Crystal; Space group; System; Functional; Remark; Result
NpZnMg2O6; R3, #146; 237Np nuclear gamma resonance (NGR) spectrum; DFT-r2SCAN; -; δIS (Np, rel. to NpAl2) -62 mm/s
PuHgI2; R3m, #160; -; DFT-HSE06; -; calculated single-spin-channel band gap 2.81 eV
FeTcDy(0 1 1) slab; Imma, #74; -; DFT-r2SCAN; -; E_surf 1.74 J m-2
C8H10Br3Cu2NO2; P-1; -; r²SCAN+rVV10; -; "electron mass 19° off the [110] direction 6.6 m_0; electron mass 23° off the [1−1−1] direction 14 m_0; electron mass 16° off the [1−11] direction 39 m_0"
Ga3Zn3Ta; R-3m, #166; -; DFT-r2SCAN; -; mean imaginary part of the interband dielectric function from 800 to 2500 nm 21
BaCa3Se4; P63/mmc; at 600 K; r²SCAN+rVV10; -; "ω at 50% κph accumulation 70 cm⁻¹; ω at 90% κph accumulation 123 cm⁻¹"
α-quartz SiO2; P3221; F on O's site next to a vacancy of O; DFT-HSE06; F_O–v_O(+3) may not be converged; spin magnetic moment in the +3 charge state 0 Bohr magnetons
NiMgF5; P2_1/c, #14; evaluated at temperature T = 600 K; r²SCAN+U; -; "lattice contribution to the thermal conductivity 2.1 W m-1 K-1; lattice thermal conductivity κl in the absence of isotopic disorder 2.1 W m-1 K-1; lattice thermal conductivity at a grain size of 100 nm 1.9 W m-1 K-1; phononic thermal diffusivity 0.60 mm²/s; CV/V 3.48 MJ/(m³ K); heat-capacity-weighted anharmonic linewidth-to-frequency ratio in percent 6.8"
ReSn4Na15O18F2; P-1, #2; -; G0W0@HSE06; -; "smallest direct quasiparticle gap from G0W0 on top of HSE06 5.32 eV; excess of the smallest direct quasiparticle bandgap over the fundamental one in one-shot GW from HSE06 0.05 eV"
Zr2BrCl5; Amm2, #38; -; r²SCAN+rVV10; -; "energy above the hull (EAH) 13 meV/atom; cohesive energy per atom 4.52 eV per atom; crystallographic density Dx 3.36 g/cc"
Hf2Te; C2/m, #12; -; DFT-r2SCAN; -; "average frequency weighted by the Hf partial VDOS 112 cm⁻¹; average frequency weighted by the Te partial VDOS 126 cm⁻¹"
Ge3Se4; C2/m, #12; -; DFT-r2SCAN; -; volume per atom 23.0 Å³ per atom
NaLuS2O8; P2_1/m, #11; -; DFT-r2SCAN; -; E(VB) − E(VB−1) 0.00 eV
CF4; C2/c; (20-3) surface; r²SCAN+D4; -; E_surf 0.07 J m-2
Pd2CuAu; P4/mmm; -; DFT-HSE06; doubtful: it relaxed to a cell whose proportions differ from the given one's by over 8%; bulk modulus B0 151 GPa
Al3Pd4; Immm, #71; -; EAM (force field); "doubtful: it relaxed to a cell whose proportions differ from the given one's by over 8%; without LO-TO splitting"; ω_max(Γ) 282 cm⁻¹